Calculated properties

PBE gives PtCo3Si4 [P4mm] a conventional cell volume of 98.15 Å³ and a number of formula units Z of 1.
PBE predicts that GeSi3 [C2/m] has a conventional cell volume (16 atoms) of 340.4 Å³.
r2SCAN predicts that WAlN2 [P3m1] has a conventional cell volume of 44.24 Å³ and a number of atoms in the cell of 4.
PBEsol gives Rb2KCu3Cl6 [C2/m] a conventional cell volume of 914.4 Å³ and a number of atoms in the cell of 24.
rev-vdW-DF2 gives CdI2-type O2Pt a conventional cell volume (Z = 1) of 35.34 Å³ and a volume per atom of 11.78 Å³.
PBEsol gives tetragonal Al4Ca5Sn [P4/mmm] a conventional cell volume of 251.8 Å³, a number of atoms in the cell of 10 and a volume per atom of 25.18 Å³.
r2SCAN+rVV10 gives rhombohedral BiGeMg2 [R3m] a conventional cell volume (hexagonal axes) of 291.2 Å³ and a number of atoms in the cell of 12.
PBEsol predicts that orthorhombic GaLu2Si2 [Immm] has a conventional cell volume of 185.3 Å³ and a number of atoms in the cell of 10.
optB88-vdW predicts that MgCu2-type Co2La has a conventional cell volume (24 atoms) of 382.0 Å³.
MACE-MPA-0 (machine-learned potential) predicts that V4CrIr5 [P4/mmm] has a conventional cell volume of 137.0 Å³ and a number of atoms in the cell of 10.
HISS gives tetragonal GaMgPd4Y6 [I4/mmm] a conventional cell volume (24 atoms) of 547.9 Å³.
SevenNet-l3i5 (machine-learned potential) gives TiTaO4 [P2/c] a conventional cell volume of 136.8 Å³, a number of atoms in the cell of 12 and a volume per atom of 11.40 Å³.
PET-OMat-S (machine-learned potential) predicts that SnGeSb2SeTe4 [Cm] has a conventional cell volume of 590.3 Å³ and a number of atoms in the cell of 18.
r2SCAN predicts that orthorhombic BLiO2 [Pna21] has a conventional cell volume of 114.7 Å³ and a number of atoms in the cell of 16.
PBE gives rhombohedral KO2Sb [R-3m] a conventional cell volume (hexagonal axes, 12 atoms) of 204.8 Å³.
r2SCAN+rVV10 predicts that rhombohedral MoS4W [R-3m] has a conventional cell volume (hexagonal axes, 36 atoms) of 655.9 Å³.